Calculated properties

ZrFe₅Al₇ [Imm2] was studied in r2SCAN, where its magnetisation μ_0M equals 0.65 T and its spin polarisation at the Fermi level equals -16 %. Sc₃GeSe₂ [Immm] was studied in r2SCAN with the coupling to phonons, where its γ (r2SCAN, with SOC correction if any) equals 5.43 mJ/(mol K²). MgIn₅Sn₂ [Pbam] was studied in r2SCAN, where its density of states at the Fermi level with spin-orbit coupling equals 0.46 per eV per atom. TaRh₂ [I4₁/amd] was studied in r2SCAN, where its D(E_F) equals 0.47 per eV per atom. Within r2SCAN+U, PbCuHgO₄ [Imma] is found to have an E_form of -0.79 eV/atom. A two-dimensional crystal of ScSbSe₃ [P2₁/m] (2 layers) was studied in r2SCAN+D3(BJ), where its cleavage energy equals 0.31 J m⁻². Within r2SCAN with HSE06 band edges, a Cl_{O} center in ZnTaO₃F [P1̄] (site 2i at 0.21 0.38 0.9) is found to have a (+1/0) defect level above the top of the valence band of 4.87 eV, a (+1/0) defect level below the bottom of the conduction band of 1.10 eV, a (0/-1) defect level above the top of the valence band of 5.78 eV and a (0/-1) defect level below the bottom of the conduction band of 0.19 eV. Within optB88-vdW, GeSe [P63/mmc] (+2.4% biaxial strain in the (10-10) plane, other dimensions held) is found to have a DOS within ~0.2 eV of E_F of 0.158 states/eV per atom and an average band velocity magnitude at E_F of 3.911 10⁵ m/s. RbMnThS₄ [P1̄] was studied in HSE06, where its theoretical E_g equals 1.17 eV. Within r2SCAN+rVV10, Y₆Bi₃SbSe₂ [C2/m] is found to have a DOS-weighted average of E − E_F over occupied Sb 5s states of -10.05 eV, an electron occupation of the 5p subshell per antimony atom of 3.9, a DOS-weighted average of E − E_F over occupied Sb 5p states of -3.13 eV, an electron occupation of the 4p subshell per selenium atom of 4.7 and a DOS-weighted average of E − E_F over occupied Se 4p states of -4.96 eV. TiVN₂ [C2/c] (double counting: following, kelvin: 600) was studied in PBEsol+DMFT at 600 K, where its magnetic-ion character at the poorer band edge in DMFT, set to 0 if gapless or if a wide band determines the gap equals 0.00 %. Nb3AuN [Cmcm] was studied in r2SCAN, where its lightness (L*) equals 79, its colour parameter a* equals 0.00, its CIELAB b* equals 1 and its chroma C* equals 1. TiVCoAl [F4̄3m] was studied in r2SCAN + SOC, where its spin magnetization μ₀M equals 0.64 T. La2CuGe3 [Fmmm] was studied in r2SCAN, where its unscreened Drude ħω_p equals 2.60 eV, its minimum Drude plasma frequency over polarization directions equals 2.38 eV, its lowest plasmon energy equals 13.66 eV, its −Re(ε)/Im(ε) at a wavelength of 633 nm equals 0.01, its fraction of incident sunlight absorbed by an opaque specimen equals 49 % and its luminous transmittance T_lum for a 10 nm thin film equals 29 %. Within r2SCAN, Sc₆PdTe₂ [P6̄2m] is found to have an optical absorption per unit volume of a small spherical particle in water between 400 and 700 nm of 20 μm²/μm³ and an optical absorption per unit volume of a small spherical particle in water between 700 and 1350 nm of 5.9 μm²/μm³. Within r2SCAN+rVV10, Al₅Sb₃Te₃ [Pmm2] (at 300 K) is found to have a 50% quantile of the κ_L-weighted phonon frequency distribution for a 100 nm grain size of 61 cm⁻¹ and a 90% quantile of the κ_L-weighted phonon frequency distribution for a 100 nm grain size of 111 cm⁻¹. CrZr₃S₈ [R3̄m] was studied in r2SCAN+rVV10, where its average atomic basin volume of chromium from Bader analysis equals 9.7 Å³, its average atomic basin volume of zirconium from Bader analysis equals 12.2 Å³ and its average atomic basin volume of sulfur from Bader analysis equals 27.2 Å³. La₆Bi₃As₂Te [C2/m] was studied in r2SCAN+rVV10, where its DOS-weighted average of E − E_F over occupied Te 5s states equals -11.98 eV, its electron occupation of the 5p subshell per tellurium atom equals 4.4 and its DOS-weighted average of E − E_F over occupied Te 5p states equals -3.76 eV. Hole-type charge carriers in Ca₂Ni₃O₈ [C2/m] was studied in r2SCAN+U + SOC (remark: The undoped crystal's own electrons and holes change the coefficient by 10 μV/K or more up to 10¹⁹ per cm³ at 900 K, and the second set's often at heavier doping and lower temperature too. Those values hang on the gap, and on giving electrons and holes the same relaxation time. HSE06 gives these bands a gap of 2.47 eV), where its Seebeck coefficient (1e+18 cm⁻³ doping, 600 K) equals 750 uV/K, its Seebeck coefficient (1e+19 cm⁻³ doping, 600 K) equals 553 uV/K, its Seebeck coefficient (1e+20 cm⁻³ doping, 600 K) equals 354 uV/K and its Seebeck coefficient (1e+21 cm⁻³ doping, 600 K) equals 159 uV/K. AlNbCN [C2/m] (on the lattice of VNbCN) was studied in r2SCAN, where its DOS within ~0.2 eV of E_F equals 0.239 states/eV per atom. Sc₄ZrCu [P4/mmm] was studied in r2SCAN, where its DOS within ~0.4 eV of E_F equals 1.228 states/eV per atom. TaMnFeGe [F-43m] was studied in r2SCAN, where its main Raman peak position equals 193 cm⁻¹, its integrated intensity of the strongest Raman line as a percentage of the total equals 66, its Raman efficiency of the strongest peak equals 490 ×10⁻⁹ per cm per sr, its sum of the scattering efficiencies of all Raman lines equals 740 ×10⁻⁹ per cm per sr and its ⟨ε_∞⟩ equals 27.86. Within HSE06 + SOC, the Ga₀.₆₈₇₅In₀.₃₁₂₅As/GaAs heterojunction on a (001) GaAs substrate is found to have a barrier height for electrons going from the first layer to the second layer of 0.288 eV, a barrier height for holes going from the first layer to the second layer of 0.138 eV, a theoretical band gap of the first layer of 0.878 eV and a theoretical band gap of the second layer of 1.304 eV. ordered TiS₁.₅Se₀.₅ [Pm] was studied in r2SCAN+D3(BJ), where its average distance from the Ti site to its 6 nearest neighbors equals 2.449 angstrom.